r²SCAN+rVV10 gives Ba₂AlS₄ (P2₁/m) an optical absorption per unit volume of a small spherical particle in water between 400 and 700 nm of 13 μm²/μm³ and an optical absorption per unit volume of a small spherical particle in water between 700 and 1350 nm of 6.9 μm²/μm³. HSE06 predicts that Nb substituting for Si in alpha-Si₃N₄ (on the 6c site with fractional coordinates (0.08, 0.51, 0)) has a PL FWHM (300 K, electron capture, initial charge +1) of 0.66 eV. r²SCAN+U+rVV10 predicts that C₄H₂₀MnN₄O₁₈V₆ (P1̄) has a B/G of 1.82, a compressional wave velocity of 4.92 km/s, a shear sound velocity of 2.77 km/s, a mean acoustic wave velocity of 3.08 km/s, a θD of 431 K and a minimum lattice thermal conductivity of 1.3 W/(m K). MS-PBEl predicts that the (100) surface of CaCoSi (P4/nmm) (17.4 Å film) (remark: doubtful: it includes the strain energy of another functional's geometry) has a surface formation energy of 1.36 J m⁻².